Within DFT (PBEsol), SrGa₄ThN₆ (space group Cm, #8) is found to have a static dielectric constant of 17.0.
Within DFT (PBEsol), Zn₂GaPN₄ (space group Pmn2₁, #31) is found to have a static dielectric constant of 10.3.
MgHgS₂ (space group R3̄m, #166) was studied in SG4, where its static dielectric constant equals 8.6.
Within r2SCAN+rVV10 and PBEsol+U, Ba3AgUS6 (space group R-3c) is found to have a static dielectric constant of 15.3.
KSb₄F₁₃ (space group I4̄, #82) was studied in DFT (r2SCAN), where its static dielectric constant equals 15.4.
CdCl2 (space group R-3m) was studied in r2SCAN and r2SCAN+rVV10, where its static dielectric constant equals 6.4.
LaAuOS (space group Cmme, #67) was studied in DFT (PBEsol) (remark: doubtful), where its static dielectric constant equals 20.9.
Within r2SCAN+U and HSE06, Sr₃Cr₂HfO₉ (space group C2, #5) is found to have a static dielectric constant of 39.7.
Within r2SCAN and HSE06, GdMoO₄Br (space group P1̄, #2) is found to have a static dielectric constant of 10.4.
Within DFT (r2SCAN), SnB₂ZrS₃O₃ (space group P1, #1) (in the PbB₂ZrS₃O₃ lattice) is found to have a static dielectric constant of 14.0.
Sr₂AlSbTe₅ (space group Cmc2₁, #36) was studied in r2SCAN and r2SCAN+rVV10, where its static dielectric constant equals 32.6.
Zn2WMoN4 (space group P-6m2) was studied in DFT (r2SCAN), where its static dielectric constant equals 30.1.
CsAuCl4 (space group C2/c) was studied in r2SCAN and r2SCAN+rVV10, where its static dielectric constant equals 5.1.
BaMnIrO₆ (space group P312, #149) was studied in r2SCAN+U and HSE06, where its static dielectric constant equals 15.3.
Within DFT (r2SCAN), Zn2GeS4 (space group I-42m) is found to have a static dielectric constant of 8.3.
Within r2SCAN and r2SCAN+rVV10, Ba3Zr2S7 (space group I4/mmm) is found to have a static dielectric constant of 49.7.
Within r2SCANh, TlAgPbAs₂S₅ (space group P1̄, #2) is found to have a static dielectric constant of 23.9.
Mg4ZnSe5 (space group R3m) (at 1.5 GPa) was studied in DFT (PBEsol), where its static dielectric constant equals 7.7.
BiFeF₆ (space group R3̄, #148) was studied in r2SCAN+U and HSE06, where its static dielectric constant equals 11.9.
Within r2SCAN+D3(BJ)-ATM, LuScV₂O₈ (space group I4̄, #82) is found to have a static dielectric constant of 19.6.
Within r2SCAN+U and HSE06, Li₂VF₆ (space group P4₂/mnm, #136) is found to have a static dielectric constant of 8.1.
Within r2SCAN+U and HSE06, Sr₄CrRuO₈ (space group Cmmm, #65) is found to have a static dielectric constant of 16.4.
Within DFT (r2SCAN), Li₆PO₅I (space group F4̄3m, #216) is found to have a static dielectric constant of 7.5.
Within DFT (PBEsol), Sr₂BiSbO₆ (space group R3̄, #148) (external pressure of 2 GPa) is found to have a static dielectric constant of 29.0.